Calculated properties

With r2SCAN, we obtain for La36Mo5O72Te in P-1 a volume of the conventional unit cell (Z = 1) of 1827 Å³.
With PBEsol, we obtain for Co2Pt in Cmcm a volume of the conventional unit cell of 145.6 Å³ and a number of formula units Z of 4.
With r²SCAN+rVV10, we obtain for MnIn30SiAs32 in P-43m a volume of the conventional unit cell of 1777 Å³, a number of atoms in the cell of 64 and a volume per atom of 27.76 Å³.
Calculations on cubic perovskite strontium hafnium sulfide with r2SCAN yield a volume of the conventional unit cell (5 atoms) of 121.8 Å³ and a volume per atom of 24.36 Å³.
Calculations on TaV2CrN4 in R3m with PET-OMat-S (machine-learned potential) yield a volume of the conventional unit cell (hexagonal axes, 24 atoms) of 223.7 Å³.
Calculations on GeLi2OS2 in Cmc21 with r2SCAN yield a volume of the conventional unit cell (24 atoms) of 407.3 Å³.
Calculations on Ba2Cu2Se3 in Pbam with HSE06 yield a volume of the conventional unit cell of 1467 Å³ and a number of formula units Z of 8.
With r2SCAN, we obtain for Al2SiO5 in Cmcm a volume of the conventional unit cell (32 atoms) of 294.3 Å³.